OFR2 predicts that trigonal W2TiSiC4 (P3m1) has a conventional cell volume (Z = 1) of 97.81 Å³.